Calculated properties

ScTi₂Pt₉ (P4/mmm) by r2SCAN meta-GGA → quadrupole coupling size (Ti) 1.39 MHz, highest NQR line (Ti) 0.298 MHz
Hg3(PO4)Cl (P213) by r2SCAN meta-GGA → nearest neighbours (P–O) 1.52 Å, nearest neighbours (Hg–O) 2.24 Å, nearest neighbours (Hg–Cl) 2.79 Å